Computed values

We ran hybrid DFT (HSE06) on HoBi (space group Fm-3m) and found that its S$_{undoped}$(300 K) with DOS scattering is 0 μV K⁻¹, its S$_{undoped}$(600 K) with DOS scattering is -1 μV K⁻¹ and its S$_{undoped}$(900 K) with DOS scattering is 0 μV K⁻¹. When Mg$_{3}$CoCl$_{8}$ (space group R-3m) is calculated with hybrid DFT (HSE06), the theoretical lowest direct bandgap is 4.41 eV. We ran r²SCAN+rVV10 on Pb$_{2}$In$_{3}$PaTe$_{6}$ (space group C2/m) and found that its average Bader charge of Pb is 0.75 e, its average Bader charge of In is 0.55 e, its average Bader charge of Pa is 1.83 e and its average Bader charge of Te is -0.83 e. We ran r²SCAN+rVV10 on Sr$_{2}$Sn (101) with a BeO (10-10) overlayer and found that its work of separation W$_{sep}$ is 0.96 J/m^2, its shortest interfacial contact distance is 2.57 Å and its interfacial dipole is 0.18 eV. We ran DFT (r2SCAN) on a MgPb$_{4}$Se$_{5}$(100) slab (space group C2/m) (6.1 Å thick) and found that its E$_{vac}$ − E$_{CBM}$ is 3.38 eV. When Ge$_{2}$AsP (space group Amm2) (1:1 superlattice) is calculated with DFT (PBEsol), the electronic DOS in a window of about ±0.4 eV centered on the Fermi energy is 0.259 states/eV per atom. We ran r²SCAN0 on scheelite zirconium orthogermanate and found that its enthalpy of formation is -2.87 eV/atom. When Ba$_{4}$Au$_{3}$Ge (space group Pmm2) is calculated with DFT (r2SCAN), the ε$_{2}$^inter(3 eV) is 6.2 and the ε$_{2}$^inter(5 eV) is 6.4. When SrCu2GeS2Se2 (space group C2) is calculated with PET-OMat-S (machine-learned potential), the Voigt–Reuss–Hill shear modulus is 15.55 GPa, the E$_{VRH}$ is 40.85 GPa, the ν (Hill average) is 0.314, the longitudinal wave velocity of the polycrystalline aggregate is 3.531 km/s, the isotropic aggregate V$_{S}$ is 1.840 km/s and the Debye characteristic temperature from elastic data is 215.5 K. We ran DFT (r2SCAN) on Ca$_{2}$Rh$_{3}$Al$_{9}$ (space group C2/c) and found that its V$_{zz}$(Ca) is -0.60 ×10²¹ V/m², its Ca-site field-gradient asymmetry parameter is 0.58, its abs(C$_{Q}$) for Ca is 0.592 MHz and its highest NQR transition frequency for Ca is 0.122 MHz. When Ta3S2 (space group I4/mmm) is calculated with rVV10, the elastic constant C$_{33}$ is 60.97 GPa, the elastic constant C$_{44}$ is 23.87 GPa and the ν (Hill average) is 0.225. When BaAg$_{2}$In$_{9}$ (space group P6/mmm) is calculated with DFT (r2SCAN), the lightness (L*) is 92, the color coordinate a* is -1, the b* is 1 and the C* value in CIELAB color space is 1.